crystal	symmetry	functional	computed band gap [eV]
AlInO3	P21/m	r²SCAN	3.14
CuIn2Se3Cl	Cm	HSE06+D3	1.30
AcAgSeTe	R-3m	HSE06	1.97
AuBr6Rb3	Immm	HSE06	1.57
F6K2ScTl	R-3	HSE06	6.08
SrAgSeF	P4/nmm	HSE06	2.06
C15H11N5O	P-1	r2SCAN+rVV10	2.17
Br4Cl2Cs2Np	C2/m	HSE06	3.25